{"compound": "CuSnF6", "space_group": "P-1", "system": "uniaxially strained by -1.5% along [010]", "method": "DFT (PBEsol)", "softest optical mode frequency at q = 0 (negative if unstable) [cm-1]": 96.88}
{"compound": "Ga2Al4N5P", "space_group": "P3m1", "system": "+1.5% biaxial strain in the (11-20) plane", "method": "DFT (PBEsol)", "softest optical mode frequency at q = 0 (negative if unstable) [cm-1]": 69.40}
{"compound": "Pb2SnSTeSe", "space_group": "Imm2", "method": "hybrid DFT (HSE06)", "softest optical mode frequency at q = 0 (negative if unstable) [cm-1]": -67.31}
{"compound": "Zn3CdO4", "space_group": "Pmmm", "method": "DFT (PBEsol)", "softest optical mode frequency at q = 0 (negative if unstable) [cm-1]": -134.9}
{"compound": "HfTa3Cr8", "space_group": "P-4m2", "method": "PET-OMat-S (machine-learned potential)", "softest optical mode frequency at q = 0 (negative if unstable) [cm-1]": 108.2}
{"compound": "K2ZnPbO4", "space_group": "P2/m", "system": "on the lattice of K2CdPbO4", "method": "hybrid DFT (HSE06)", "softest optical mode frequency at q = 0 (negative if unstable) [cm-1]": 34.58}
{"compound": "AlCo2Ga", "space_group": "Fm-3m", "method": "DFT (r2SCAN)", "softest optical mode frequency at q = 0 (negative if unstable) [cm-1]": 242.2}
{"compound": "CsPbCO3F", "space_group": "P-6m2", "method": "PBEsol+SOC", "softest optical mode frequency at q = 0 (negative if unstable) [cm-1]": -83.92}
{"compound": "La2Ni3Ge", "space_group": "P-6m2", "system": "under biaxial strain of +1% in the (0001) plane", "method": "MACE-MPA-0 (machine-learned potential)", "softest optical mode frequency at q = 0 (negative if unstable) [cm-1]": 71.38}
{"compound": "Co2AlSi2", "space_group": "P-3m1", "system": "(10-10) in-plane biaxial strain of +1.5%, no out-of-plane cell relaxation", "method": "DFT (PBEsol)", "softest optical mode frequency at q = 0 (negative if unstable) [cm-1]": 200.6}
{"compound": "BeCuAgGeTe4", "space_group": "I-4", "method": "DFT (PBEsol)", "softest optical mode frequency at q = 0 (negative if unstable) [cm-1]": 45.63}
{"compound": "CsMg4P2As", "space_group": "P4/mmm", "method": "PBEsol+D3(BJ)", "softest optical mode frequency at q = 0 (negative if unstable) [cm-1]": 49.73}
{"compound": "Mg2Pd3Zn", "space_group": "P4/mmm", "method": "MACE-MPA-0 (machine-learned potential)", "remark": "doubtful: it relaxed to a cell whose proportions differ from the given one's by over 8%", "softest optical mode frequency at q = 0 (negative if unstable) [cm-1]": 85.50}
{"compound": "CaAl2C2", "space_group": "P-3m1", "method": "optPBE-vdW", "softest optical mode frequency at q = 0 (negative if unstable) [cm-1]": 194.6}
{"compound": "FeGa2Si", "space_group": "P63/mmc", "system": "(0001) in-plane biaxial strain of -3.6%, no out-of-plane cell relaxation", "method": "HISS", "softest optical mode frequency at q = 0 (negative if unstable) [cm-1]": 125.3}
{"compound": "Co5Al3", "space_group": "Im-3m", "method": "DFT (PBEsol)", "softest optical mode frequency at q = 0 (negative if unstable) [cm-1]": 129.6}
{"compound": "CdZnHg2STe3", "space_group": "Amm2", "system": "-1.6% biaxial strain in the (001) plane", "method": "DFT (r2SCAN)", "softest optical mode frequency at q = 0 (negative if unstable) [cm-1]": 17.95}
{"compound": "B1 indium nitride", "system": "under biaxial strain of -1.6% in the (110) plane", "method": "DFT (PBEsol)", "softest optical mode frequency at q = 0 (negative if unstable) [cm-1]": 274.4}
{"compound": "NbSnAs", "space_group": "P4/nmm", "method": "DFT (PBEsol)", "softest optical mode frequency at q = 0 (negative if unstable) [cm-1]": 73.25}
{"compound": "In3GaP3As", "space_group": "Cm", "system": "+2.4% biaxial strain in the (001) plane, other dimensions held", "method": "DFT (PBEsol)", "softest optical mode frequency at q = 0 (negative if unstable) [cm-1]": 51.97}
{"compound": "SbAsS3", "space_group": "Pmn21", "method": "rVV10", "softest optical mode frequency at q = 0 (negative if unstable) [cm-1]": -50.11}
{"compound": "R-niobium pentoxide", "system": "uniaxially strained by -1% along [001]", "method": "DFT (PBEsol)", "softest optical mode frequency at q = 0 (negative if unstable) [cm-1]": 114.2, "average ε∞": 5.399, "long-wavelength index of refraction (isotropic average)": 2.324, "experiment": "unstrained Nb2O5 (B, C2/c): refractive index = 2.64 (at 632.8 nm)"}
{"compound": "Hf2Ge", "space_group": "I4/mcm", "system": "uniaxially strained by +1% along [110]", "method": "DFT (PBEsol)", "softest optical mode frequency at q = 0 (negative if unstable) [cm-1]": 92.55}
{"compound": "RuAsTe", "space_group": "P21/c", "system": "+3.6% [100]/[010] shear strain", "method": "DFT (PBEsol)", "softest optical mode frequency at q = 0 (negative if unstable) [cm-1]": 95.87}